Simulation summary

Formula & Space group & Theory & Remark & Result \\
\hline
Rb2CuBr2Cl2 & Cmce & r²SCAN+rVV10 & - & single-crystal elastic constant C44 12.6 GPa; single-crystal elastic constant C55 3.1 GPa; single-crystal elastic constant C66 3.1 GPa \\
FeF2 & C2/m & r²SCAN+U & - & single-crystal elastic constant C44 24.7 GPa; single-crystal elastic constant C55 11.3 GPa; single-crystal elastic constant C66 33.3 GPa; single-crystal elastic constant C15 -23.4 GPa; single-crystal elastic constant C25 -16.4 GPa; single-crystal elastic constant C35 -15.5 GPa \\
ReAgF₆ & R3̄, No. 148 & DFT-r2SCAN & - & single-crystal elastic constant C15 4.5 GPa \\
Sn₂CdBeP₄ & I4̄, No. 82 & DFT-r2SCAN & - & single-crystal elastic constant C16 0.1 GPa \\
Ba4Fe3Se10 & P21/c & r²SCAN+rVV10 & - & single-crystal elastic constant C46 0.0 GPa \\
Sr2GeF8 & C2/m & DFT-r2SCAN & elastically unstable & single-crystal elastic constant C46 10.1 GPa \\
cesium diuranate (Cs₂U₂O₇) & C2/m, No. 12 & DFT-r2SCAN & - & single-crystal elastic constant C46 -2.4 GPa \\
ZnTe & Cmcm & r²SCAN+rVV10 & - & single-crystal elastic constant C11 110 GPa; single-crystal elastic constant C12 32.8 GPa; single-crystal elastic constant C13 56.9 GPa; single-crystal elastic constant C22 60.4 GPa; single-crystal elastic constant C23 6.5 GPa; single-crystal elastic constant C33 59.8 GPa \\
NaCl-type holmium monosulfide & - & DFT-r2SCAN & - & single-crystal elastic constant C11 266 GPa; single-crystal elastic constant C12 29.0 GPa; single-crystal elastic constant C44 25.4 GPa \\
Na3Co(NO2)6 & R-3 & r²SCAN+U & - & single-crystal elastic constant C15 0.6 GPa \\
Ti2Sn3 & Cmce & DFT-r2SCAN & - & single-crystal elastic constant C11 154 GPa; single-crystal elastic constant C12 56.4 GPa; single-crystal elastic constant C13 59.7 GPa; single-crystal elastic constant C22 180 GPa; single-crystal elastic constant C23 53.4 GPa; single-crystal elastic constant C33 188 GPa \\
Cu₅Na₂Si₄O₁₄ & P1̄, No. 2 & DFT-r2SCAN & - & single-crystal elastic constant C44 60.1 GPa; single-crystal elastic constant C55 59.5 GPa; single-crystal elastic constant C66 48.2 GPa; single-crystal elastic constant C14 4.6 GPa; single-crystal elastic constant C15 -19.2 GPa; single-crystal elastic constant C16 -55.6 GPa \\
NaNbCl6 & P21/c & r²SCAN+rVV10 & - & single-crystal elastic constant C46 0.3 GPa \\
feldspar-type Ga₂SrSi₂O₈ & - & DFT-r2SCAN & - & single-crystal elastic constant C11 144 GPa; single-crystal elastic constant C12 41.2 GPa; single-crystal elastic constant C13 66.6 GPa; single-crystal elastic constant C22 172 GPa; single-crystal elastic constant C23 50.1 GPa; single-crystal elastic constant C33 126 GPa \\
AlMnHf & Imma, No. 74 & DFT-r2SCAN & - & single-crystal elastic constant C11 229 GPa; single-crystal elastic constant C12 41.5 GPa; single-crystal elastic constant C13 54.2 GPa; single-crystal elastic constant C22 246 GPa; single-crystal elastic constant C23 47.7 GPa; single-crystal elastic constant C33 212 GPa \\
RhPtCuIn & F-43m & DFT-r2SCAN & - & single-crystal elastic constant C11 224 GPa; single-crystal elastic constant C12 171 GPa; single-crystal elastic constant C44 94.4 GPa \\
Tl6SI4 & P4/mnc & r²SCAN+rVV10 & - & single-crystal elastic constant C11 27.0 GPa; single-crystal elastic constant C12 9.8 GPa; single-crystal elastic constant C13 9.1 GPa; single-crystal elastic constant C33 31.7 GPa; single-crystal elastic constant C44 11.1 GPa; single-crystal elastic constant C66 12.1 GPa \\
SnGa₅Mg₆ & Immm, No. 71 & DFT-r2SCAN & - & single-crystal elastic constant C11 83.8 GPa; single-crystal elastic constant C12 38.4 GPa; single-crystal elastic constant C13 31.5 GPa; single-crystal elastic constant C22 100 GPa; single-crystal elastic constant C23 36.3 GPa; single-crystal elastic constant C33 85.8 GPa \\
C₄H₁₆Ga₂MnN₄S₄ & C2/c, No. 15 & r²SCAN+rVV10 & - & single-crystal elastic constant C11 47.4 GPa; single-crystal elastic constant C12 15.2 GPa; single-crystal elastic constant C13 13.9 GPa; single-crystal elastic constant C22 28.9 GPa; single-crystal elastic constant C23 13.7 GPa; single-crystal elastic constant C33 54.2 GPa \\
Ni₅Ge & Cmmm, No. 65 & DFT-r2SCAN & - & single-crystal elastic constant C11 296 GPa; single-crystal elastic constant C12 174 GPa; single-crystal elastic constant C13 166 GPa; single-crystal elastic constant C22 275 GPa; single-crystal elastic constant C23 178 GPa; single-crystal elastic constant C33 285 GPa \\
Zn₂PdHf₂ & P4/mbm, No. 127 & DFT-r2SCAN & elastically unstable & single-crystal elastic constant C11 145 GPa; single-crystal elastic constant C12 179 GPa; single-crystal elastic constant C13 110 GPa; single-crystal elastic constant C33 181 GPa; single-crystal elastic constant C44 96.2 GPa; single-crystal elastic constant C66 72.7 GPa \\
C₁₂H₁₃BN₈ & P2₁, No. 4 & r²SCAN+rVV10 & - & single-crystal elastic constant C44 5.9 GPa; single-crystal elastic constant C55 8.4 GPa; single-crystal elastic constant C66 9.6 GPa; single-crystal elastic constant C15 1.6 GPa; single-crystal elastic constant C25 3.1 GPa; single-crystal elastic constant C35 -7.4 GPa \\
LiK₂BP₂O₈ & P2₁/c, No. 14 & DFT-r2SCAN & - & single-crystal elastic constant C44 43.8 GPa; single-crystal elastic constant C55 33.1 GPa; single-crystal elastic constant C66 28.0 GPa; single-crystal elastic constant C15 -7.3 GPa; single-crystal elastic constant C25 -16.5 GPa; single-crystal elastic constant C35 -2.0 GPa \\
C10H8O5 & P-1 & r²SCAN+rVV10 & - & single-crystal elastic constant C45 -5.7 GPa; single-crystal elastic constant C46 -4.1 GPa; single-crystal elastic constant C56 2.2 GPa \\
La₅N₄F & Immm, No. 71 & DFT-r2SCAN & - & single-crystal elastic constant C44 51.2 GPa; single-crystal elastic constant C55 70.6 GPa; single-crystal elastic constant C66 57.4 GPa \\
Hg₃Rb₅F₁₂ & P6̄2m, No. 189 & DFT-r2SCAN & - & single-crystal elastic constant C11 45.5 GPa; single-crystal elastic constant C12 25.8 GPa; single-crystal elastic constant C13 23.7 GPa; single-crystal elastic constant C33 59.4 GPa; single-crystal elastic constant C44 11.9 GPa \\
C24H38Br2NiO2P2 & P-1 & r²SCAN+rVV10 & - & single-crystal elastic constant C44 7.1 GPa; single-crystal elastic constant C55 4.8 GPa; single-crystal elastic constant C66 6.4 GPa; single-crystal elastic constant C14 1.8 GPa; single-crystal elastic constant C15 -2.9 GPa; single-crystal elastic constant C16 -0.7 GPa \\
GaIn₃Sc₁₂ & P4/mmm, No. 123 & DFT-r2SCAN & - & single-crystal elastic constant C11 113 GPa; single-crystal elastic constant C12 43.1 GPa; single-crystal elastic constant C13 42.2 GPa; single-crystal elastic constant C33 113 GPa; single-crystal elastic constant C44 49.9 GPa; single-crystal elastic constant C66 51.2 GPa \\
C₂₈H₂₈Cl₂Sn₂ & P1̄, No. 2 & r²SCAN+rVV10 & - & single-crystal elastic constant C44 6.2 GPa; single-crystal elastic constant C55 5.1 GPa; single-crystal elastic constant C66 6.5 GPa; single-crystal elastic constant C14 1.2 GPa; single-crystal elastic constant C15 0.5 GPa; single-crystal elastic constant C16 0.0 GPa \\
Y₂BaO₂ & I4/mmm, No. 139 & r²SCAN+rVV10 & - & single-crystal elastic constant C11 86.2 GPa; single-crystal elastic constant C12 14.7 GPa; single-crystal elastic constant C13 17.6 GPa; single-crystal elastic constant C33 57.1 GPa; single-crystal elastic constant C44 7.4 GPa; single-crystal elastic constant C66 44.2 GPa \\
nickel antimony sulfide (NiSbS) & Pmn2₁, No. 31 & DFT-r2SCAN & - & single-crystal elastic constant C44 55.1 GPa; single-crystal elastic constant C55 42.0 GPa; single-crystal elastic constant C66 40.8 GPa \\
Ti₃ScC₂S₂ & P3m1, No. 156 & DFT-r2SCAN & - & single-crystal elastic constant C11 333 GPa; single-crystal elastic constant C12 85.6 GPa; single-crystal elastic constant C13 91.6 GPa; single-crystal elastic constant C33 356 GPa; single-crystal elastic constant C44 145 GPa; single-crystal elastic constant C14 -3.5 GPa \\